Calculated properties

Q: What does r2SCAN+rVV10 give for 1T-Gd2CCl2 in P-3m1?
A: The maximum sphere-projected spin moment is 6.96 μB.

Q: What does r2SCAN+U give for Rb3Zn2NiF9 in P-3m1?
A: The maximum sphere-projected spin moment is 1.76 μB.

Task: estimate the r2SCAN+U result for RbCuPdF5 in Imma.
Answer: maximum sphere-projected spin moment 0.81 μB, average spin splitting within 1 eV below the valence band maximum 0.008 eV, average spin splitting in the lowest 1 eV of unoccupied states 0.026 eV and relative energy of the lowest-lying non-altermagnetic spin structure (lowest altermagnet taken as zero) 0.0 meV per magnetic atom

Task: estimate the DFT (r2SCAN) result for ScCo2Al in P4/mmm.
Answer: maximum sphere-projected spin moment 0.96 μB and relative energy of the lowest-lying non-altermagnetic spin structure (lowest altermagnet taken as zero) -12 meV per magnetic atom